Co2NiPd [P4/nmm, tetragonal]; DFT (r2SCAN); magnetic moment: 4.86 μB per formula unit
La9Ni5O19 [Fmm2, orthorhombic]; r2SCAN+U; magnetic moment: 0.00 μB per formula unit
AcIrSi3 [I4mm, tetragonal]; DFT (r2SCAN); net magnetic moment: 0.00 μB per formula unit
Ir6MnMo [P-6m2, hexagonal]; r2SCAN+rVV10 (remark: not the ground state); net magnetic moment: 2.85 μB/formula unit
Ga2Ge2O8Sr [P2_1/c, monoclinic]; r2SCAN+rVV10; net magnetic moment: 0.00 μB per formula unit
O6Pb2WZn [R3, rhombohedral]; hybrid DFT (HSE06); magnetic moment: 0.00 μB/formula unit
BHMg2Ni6 [Fm-3m, cubic]; DFT-PBEsol; net magnetic moment: 0.00 μB/formula unit
HfRb2Te3 [C2/c, monoclinic]; r2SCAN+rVV10; total spin moment: 0.00 μB per formula unit
CoRu3 [Pm-3m, cubic]; DFT (r2SCAN); total magnetic moment: 0.00 μB/formula unit
AuNi5 [P4/mmm, tetragonal]; DFT-PBEsol (remark: another spin order may be lower); total spin moment: 2.78 μB per formula unit
HLuO [P4_2/mmc, tetragonal]; r2SCAN+rVV10; net magnetic moment: 0.00 μB/formula unit
NiO6PtRh2 [R3, rhombohedral]; r2SCAN+U (remark: the magnetic order is undecided); magnetic moment per formula unit: 0.00 μB
FeSn4 [P4/mmm, tetragonal]; DFT (r2SCAN); magnetic moment: 0.00 μB per formula unit
MgPb [P4/mmm]; DFT (r2SCAN); total spin moment: 0.00 μB/formula unit
GeSbTi [P4/nmm, tetragonal]; r2SCAN+rVV10; net moment: 0.00 μB/formula unit
L12 Fe3Pt [Pm-3m]; revPBE; magnetic moment: 8.51 μB/formula unit
Cu2TiO5 [Cmcm]; DFT (r2SCAN); net magnetic moment: 0.00 μB/formula unit
rutile TiO2 [P42/mnm]; r2SCANh; magnetic moment: 0.00 μB per formula unit
LaSnZr [I4/mmm, tetragonal]; DFT (r2SCAN); net moment: 1.8 μB/formula unit
ScPd6Bi [P4/mmm]; DFT (r2SCAN); magnetic moment per formula unit: 0.00 μB
Rb5Fe3Cl12 [P1]; r2SCAN+U+rVV10; total magnetic moment: 0.00 μB per formula unit
CrN2Ta [R-3m, rhombohedral]; revPBE (remark: other calculations of this phase find no net moment); total magnetic moment: 1.87 μB per formula unit
Al5Hf2Ni3 [Cmc2_1, orthorhombic]; DFT (r2SCAN); total spin moment per formula unit: 0.00 μB
G-phase Mg6Ni16Si7; DFT-PBE; net magnetisation per formula unit: 0.00 μB